First-principles data

Pb2SSe (space group C2/m) (-1% biaxial strain in the (001) plane) was studied in DFT-PBEsol, where its lowest ω_opt(Γ) (< 0 if imaginary) equals 44.00 1/cm.
CuIn (space group P6_3/mmc, #194) was studied in DFT (LDA), where its lowest ω_opt(Γ) (< 0 if imaginary) equals 109.8 1/cm.
AuAg2 (space group C2/m, #12) (biaxial ε∥ = -1.5%, (001) plane) was studied in DFT-r2SCAN, where its lowest ω_opt(Γ) (< 0 if imaginary) equals 46.42 1/cm.
TiCu3Ga4 (space group P4/mmm, #123) was studied in DFT-HSE06, where its lowest ω_opt(Γ) (< 0 if imaginary) equals 76.99 1/cm.
Within rVV10, Hf3S3Se2Te (space group P3m1, #156) (biaxial ε∥ = +1.5%, (0001) plane) is found to have a lowest ω_opt(Γ) (< 0 if imaginary) of 17.98 1/cm.
Within DFT-r2SCAN, RuAsS (space group P2_1/c, #14) (using the RuAsSe cell parameters) is found to have a lowest ω_opt(Γ) (< 0 if imaginary) of 133.8 1/cm.
ScZrRuCo (space group F-43m) (on the lattice of ScZrRuIr) was studied in DFT-r2SCAN (remark: doubtful: the cells may be in different spin or electronic states, so their differences needn't come from the stated change), where its lowest ω_opt(Γ) (< 0 if imaginary) equals 168.4 1/cm.
Mo3S5Se (space group P3m1, #156) was studied in rVV10, where its lowest ω_opt(Γ) (< 0 if imaginary) equals 24.67 1/cm.